DFT (r2SCAN) predicts that Mg4Ag2Al (R-3m, no. 166) has an interband imaginary permittivity ε″ at 3 eV of 7.6 and an interband imaginary permittivity ε″ at 5 eV of 1.5.
DFT (r2SCAN) gives a dilute Sr solute in CeZn3 (Pnma, no. 62) (remark: it replaces Ce; with a chemical potential of -0.45 eV for the replaced atom) a ΔH_sol (elemental solute reference) of 0.16 eV.
r2SCAN+rVV10 with HSE06 band edges predicts that interstitial hydrogen in ordered Hg0.5Cd0.5Te (P3m1, no. 156) (under the most favorable growth conditions for the defect) has an E_form (EF at midgap) of 1.38 eV.
hybrid DFT (HSE06) gives a zirconium self-interstitial in β-zirconium nitride bromide a trap level Et − Ev (4+/3+) of 0.79 eV and a trap depth Ec − Et (4+/3+) of 1.58 eV.
hybrid DFT (HSE06) predicts that LaGa2AlN4 (P3121) has a calculated smallest valence-to-conduction band separation at the same k-point of 3.08 eV.
DFT (r2SCAN) gives rock salt thorium monocarbide an epitaxial strain on 4H-SiC(0001) at the optimal symmetry-conserving lattice match of 6.3 %, a minimum matching area on 4H-SiC(0001) within 2% lattice mismatch of 82 Å², a strain ε of the best simple, symmetry-retaining epitaxial fit to 4H-SiC(0001) of 18.9 % and a strain ε of the best simple epitaxial fit to 4H-SiC(0001) of 14.8 %.
DFT (r2SCAN) predicts that Ca2ScNbO6 (C2/m, no. 12) has a ⟨V_Bader⟩(Ca) of 12.0 Å3, a ⟨V_Bader⟩(Sc) of 8.1 Å3, a ⟨V_Bader⟩(Nb) of 8.7 Å3 and a ⟨V_Bader⟩(O) of 13.7 Å3.
DFT (r2SCAN) predicts that scheelite-type rubidium perrhenate has a r2SCAN-calculated ε_inf of 2.56.
DFT (r2SCAN) predicts that MgPd5Au2 (Pbam, no. 55) has a Mg–Pd nearest-neighbor distance of 2.78 Å and a Pd–Au nearest-neighbor distance of 2.79 Å.
r2SCAN with HSE06 band edges predicts that a cobalt-for-yttrium substitution in yttrium orthovanadate (Cmcm, no. 63) (under the most favorable growth conditions for the defect) has an E_form (EF at midgap) of 1.15 eV.
r2SCAN with HSE06 band edges predicts that Se on P's site in BaP8 (P-1) (site 2i at 0.1 0.38 0.67) has a photoluminescence linewidth at room temperature for recombination of a valence-band hole with the defect in charge state 0 of 0.36 eV.
hybrid DFT (HSE06) predicts that Ti4AuAg (Cmmm, no. 65) has a heat of formation of -0.21 eV per atom.